First-principles data

[DFT (r2SCAN)] beta-TeO3, P = 4 GPa: lowest Γ-point phonon frequency excluding acoustic modes (imaginary reported as negative) = 231.4 1/cm, mean linear expansion coefficient α at 300 K = 6.032 10⁻⁶/K, basal-plane linear expansion coefficient α⊥ at 300 K = 6.846 10⁻⁶/K, linear thermal expansion coefficient parallel to the c axis at 300 K = 4.405 10⁻⁶/K, average Grüneisen parameter at 300 K = 0.877, Cp at 300 K = 69.56 J/(mol K)
[PET-OMAD-S (machine-learned potential)] ZrAl2Ga (I4/mmm): lowest Γ-point phonon frequency excluding acoustic modes (imaginary reported as negative) = 86.94 1/cm, mean linear expansion coefficient α at 300 K = 12.27 10⁻⁶/K, basal-plane linear expansion coefficient α⊥ at 300 K = 10.46 10⁻⁶/K, linear thermal expansion coefficient parallel to the c axis at 300 K = 15.89 10⁻⁶/K, average Grüneisen parameter at 300 K = 1.644, Cp at 300 K = 93.68 J/(mol K)
[DFT (PBEsol)] RhNiP (F-43m): lowest Γ-point phonon frequency excluding acoustic modes (imaginary reported as negative) = 244.4 1/cm, mean linear expansion coefficient α at 300 K = 8.288 10⁻⁶/K, average Grüneisen parameter at 300 K = 1.958, Cp at 300 K = 68.31 J/(mol K), entropy at 298.15 K = 77.88 J/(mol K)
[PET-OMAD-S (machine-learned potential)] AlIn5N6 (R3): lowest Γ-point phonon frequency excluding acoustic modes (imaginary reported as negative) = 88.55 1/cm, mean linear expansion coefficient α at 300 K = 4.139 10⁻⁶/K, average Grüneisen parameter at 300 K = 0.798, Cp at 300 K = 229.0 J/(mol K), entropy at 298.15 K = 250.8 J/(mol K)
[DFT (r2SCAN)] InBiTe2 (R3m): lowest Γ-point phonon frequency excluding acoustic modes (imaginary reported as negative) = 48.34 1/cm, mean linear expansion coefficient α at 300 K = 12.13 10⁻⁶/K, average Grüneisen parameter at 300 K = 0.621, Cp at 300 K = 99.36 J/(mol K), entropy at 298.15 K = 216.48 J/(mol K)
[DFT (PBEsol)] GaY2Ag (Fm-3m): lowest Γ-point phonon frequency excluding acoustic modes (imaginary reported as negative) = 77.18 1/cm, mean linear expansion coefficient α at 300 K = 11.45 10⁻⁶/K, average Grüneisen parameter at 300 K = 1.405, Cp at 300 K = 100.76 J/(mol K), entropy at 298.15 K = 178.80 J/(mol K)
[PET-OMAD-S (machine-learned potential)] BaAs2Sb (C2/m): lowest Γ-point phonon frequency excluding acoustic modes (imaginary reported as negative) = 20.91 1/cm, mean linear expansion coefficient α at 300 K = 10.92 10⁻⁶/K, average Grüneisen parameter at 300 K = 0.772, Cp at 300 K = 97.44 J/(mol K), entropy at 298.15 K = 180.16 J/(mol K)
[PET-OMAD-S (machine-learned potential)] TiSiC2 (R3m): lowest Γ-point phonon frequency excluding acoustic modes (imaginary reported as negative) = 159.0 1/cm, mean linear expansion coefficient α at 300 K = 2.710 10⁻⁶/K, basal-plane linear expansion coefficient α⊥ at 300 K = 4.717 10⁻⁶/K, linear thermal expansion coefficient parallel to the c axis at 300 K = -1.304 10⁻⁶/K, average Grüneisen parameter at 300 K = 0.625, Cp at 300 K = 65.52 J/(mol K)
[DFT (PBEsol)] ordered Sn0.25Si0.75O2 (Pmmm): lowest Γ-point phonon frequency excluding acoustic modes (imaginary reported as negative) = 133.6 1/cm, average high-frequency dielectric constant = 3.757, mean linear expansion coefficient α at 300 K = 4.873 10⁻⁶/K, average Grüneisen parameter at 300 K = 1.259, Cp at 300 K = 48.21 J/(mol K), entropy at 298.15 K = 36.21 J/(mol K)
[DFT (PBEsol)] LaNiSiN (P4/nmm): lowest Γ-point phonon frequency excluding acoustic modes (imaginary reported as negative) = 110.0 1/cm, mean linear expansion coefficient α at 300 K = 8.284 10⁻⁶/K, average Grüneisen parameter at 300 K = 1.550, Cp at 300 K = 86.76 J/(mol K), entropy at 298.15 K = 98.20 J/(mol K)
[DFT (r2SCAN)] trigonal BaSi2 (P-3m1), at 2 GPa: lowest Γ-point phonon frequency excluding acoustic modes (imaginary reported as negative) = 146.6 1/cm, mean linear expansion coefficient α at 300 K = 8.698 10⁻⁶/K, basal-plane linear expansion coefficient α⊥ at 300 K = 8.648 10⁻⁶/K, linear thermal expansion coefficient parallel to the c axis at 300 K = 8.798 10⁻⁶/K, average Grüneisen parameter at 300 K = 1.071, Cp at 300 K = 68.88 J/(mol K); vs measured: BaSi2 (Pnma) at ambient pressure: linear thermal expansion coefficient = 8.2 10⁻⁶/K (293 to 923 K)
[DFT (PBEsol)] GaAl4As2Sb3 (I-4m2): lowest Γ-point phonon frequency excluding acoustic modes (imaginary reported as negative) = 49.05 1/cm, mean linear expansion coefficient α at 300 K = 3.539 10⁻⁶/K, average Grüneisen parameter at 300 K = 0.441, Cp at 300 K = 227.8 J/(mol K), entropy at 298.15 K = 332.3 J/(mol K)